First-principles data

Formula, Space group, Theory, "Electrons per atom (filled shells, Nb 4d)", "Band centre from the Fermi level (filled shells, Nb 4d) [eV]", "Electrons per atom (filled shells, Ru 4d)", "Band centre from the Fermi level (filled shells, Ru 4d) [eV]", "Electrons per atom (filled shells, As 4s)", "Band centre from the Fermi level (filled shells, As 4s) [eV]"
NbRuAs, Pnma, r²SCAN, 4.3, -2.87, 7.3, -2.88, 1.4, -12.92